DFT results

[DFT-PBEsol] Hg3HfSe2Br6 in P21/c: unit cell volume (24 atoms) = 711.5 Å³
[PW91] NaCrSe2 in R-3m: unit cell volume (hexagonal axes, 12 atoms) = 256.0 Å³
[r2SCAN+rVV10] Pt5Au in P4/mmm: unit cell volume = 92.67 Å³, number of formula units Z = 1
[r2SCAN+rVV10] Cs6CdBr8 in Fm-3m: unit cell volume = 2849 Å³, number of atoms in the cell = 60
[DFT (r2SCAN)] FeAl6 in Cmcm: unit cell volume = 409.1 Å³, number of atoms in the cell = 28
[r2SCAN+SOC] TiMo3 in Immm: unit cell volume (8 atoms) = 125.0 Å³, volume per atom = 15.62 Å³
[PBE+D3] FeSi-type RuGe: unit cell volume (Z = 4) = 113.2 Å³
[DFT (LDA)] InCu2Sb in P4/mmm: unit cell volume (Z = 1) = 74.63 Å³, volume per atom = 18.66 Å³
[r2SCAN+rVV10] RbCuZrSe3 in P21/m: unit cell volume = 310.6 Å³, number of atoms in the cell = 12
[r2SCAN+rVV10] ReNCl4 in I4: unit cell volume (12 atoms) = 270.2 Å³
[SOGGA11] Ba2CaS3 in Immm: unit cell volume (12 atoms) = 362.3 Å³, volume per atom = 30.19 Å³
[r2SCAN+rVV10] SrGa5 in P6/mmm: unit cell volume = 124.0 Å³, number of atoms in the cell = 6